Simulation summary

Crystal; Symmetry; System; Method; Result
GaInAg2Te2Se2; C2; T = 300 K; r2SCAN+rVV10; "frequency at 50% cumulative lattice thermal conductivity 29 cm⁻¹; frequency at 90% cumulative lattice thermal conductivity 82 cm⁻¹"
ZnBa3O4; R-3c; valence-band holes; r2SCAN + SOC; "thermopower at 300 K for a doping level of 1e+18 cm⁻³ 670 μV K⁻¹; thermopower at 300 K for a doping level of 1e+19 cm⁻³ 472 μV K⁻¹; thermopower at 300 K for a doping level of 1e+20 cm⁻³ 279 μV K⁻¹; thermopower at 300 K for a doping level of 1e+21 cm⁻³ 111 μV K⁻¹"
ZnSb4N6H18S7; P-1; -; r2SCAN+rVV10 shifted to the HSE06 gap; "principal refractive index at 589 nm (axis inclined 7° to c) 2.49; principal refractive index at 589 nm (38° from a) 2.59; refractive index at 589 nm for light polarized at 49° to b 2.71"
AlCu3La2Ge4; P-4m2; -; r2SCAN; "single-crystal elastic constant C11 159 GPa; single-crystal elastic constant C12 56.8 GPa; single-crystal elastic constant C13 68.6 GPa; single-crystal elastic constant C33 157 GPa; single-crystal elastic constant C66 51.9 GPa"
SnZnTi4C2; P-6m2; -; r2SCAN; "partial DOS of Ti 3d states at E_F per eV and Ti atom 0.53; partial DOS of Zn 3d states at E_F per eV and Zn atom 0.010; partial DOS of Sn 5s states at E_F per eV and Sn atom 0.011; partial DOS of Sn 5p states at E_F per eV and Sn atom 0.080; partial DOS of C 2p states at E_F per eV and C atom 0.035"
wurtzite GaN; -; defect pair of a gallium self-interstitial and cadmium on the gallium site (Ga(i)–Cd(Ga)); HSE06; "metastable (2+/+) CTL above the VBM 2.85 eV; metastable (2+/+) CTL below the CBM 0.35 eV; metastable (+/0) CTL above the VBM 2.61 eV; metastable (+/0) CTL below the CBM 0.59 eV"
In2RhZn; P4/mmm; -; r2SCAN+rVV10+SOC; mean atomic volume 17.2 A^3/atom
Li3YB2O6; P21/c; T = 600 K; r2SCAN; "phonon thermal conductivity (κ_ph) 2.0 W/mK; isotopically pure κ_ph 2.0 W/mK; lattice thermal conductivity κ_L for 100 nm grains 1.8 W/mK; lattice thermal diffusivity α_L 0.57 mm²/s; volumetric specific heat at constant volume 3.47 MJ/(m³ K); anharmonic phonon line width in % of frequency (heat-capacity-weighted average) 5.2"
In3MoZr4; P4/mmm; -; r2SCAN; "ħω_p 3.02 eV; rms Fermi velocity ⟨v_F²⟩^(1/2) 3.16 ×10⁵ m/s; ρλ 21.6 ×10⁻¹⁶ Ω m²; minimum plasma frequency 1.28 eV; ħω_p (max) 3.59 eV; product of bulk resistivity and mean free path (ρ_0λ) along the optimal axis 15.8 ×10⁻¹⁶ Ω m²"
In8MnY7Te16; R-3m; -; HSEsol; computed bandgap 0.00 eV
BaTe2; I4/mmm; -; PBEsol; "calculated density 5.69 g/cc; decomposition energy (negative if stable) 126 meV/atom"
M'-TaYO4; -; valence-band holes; r2SCAN + SOC; "thermopower at 600 K for a doping level of 1e+18 cm⁻³ 732 μV K⁻¹; thermopower at 600 K for a doping level of 1e+19 cm⁻³ 534 μV K⁻¹; thermopower at 600 K for a doping level of 1e+20 cm⁻³ 340 μV K⁻¹; thermopower at 600 K for a doping level of 1e+21 cm⁻³ 173 μV K⁻¹"